{"formula": "Nb3Ir", "sg": "Pm-3n", "xc": "revPBE+D3", "volume of the conventional unit cell (Z = 2) [Å³]": 131.0, "volume per atom [Å³]": 16.38}
{"formula": "iron titanium oxide Fe₂Ti₂O₇", "sg": "C2/m, monoclinic", "xc": "r²SCAN+U", "conventional cell volume (Z = 4) [Å³]": 460.2, "volume per atom [Å³]": 10.46}
{"formula": "Ge2 Ni3 Si3 Ti4", "sg": "C2, monoclinic", "xc": "MACE-MPA-0 (machine-learned potential)", "unit cell volume (Z = 2) [Å³]": 340.4}
{"formula": "F3 Ga4 N3", "sg": "C2, monoclinic", "xc": "GGA-PBE", "unit cell volume [Å³]": 224.8, "number of formula units Z": 2}
{"formula": "Sr₂Ni₂Pd₄Sn intermetallic", "sg": "C2, monoclinic", "xc": "PET-OMat-S (machine-learned potential)", "cell volume V (Z = 2) [Å³]": 352.5}
{"formula": "gamma-MoC", "sg": "P-6m2", "xc": "PET-MAD-S 1.6 (machine-learned potential)", "unit cell volume (2 atoms) [Å³]": 20.78}
{"formula": "strontium chromium oxide Sr₃CrO₅", "sg": "I4/mcm, tetragonal", "xc": "r²SCAN+U", "cell volume V (Z = 4) [Å³]": 531.7}
{"formula": "copper selenide CuSe", "sg": "P6₃mc, hexagonal", "xc": "PBE+D3(BJ)", "cell volume V (4 atoms) [Å³]": 79.79}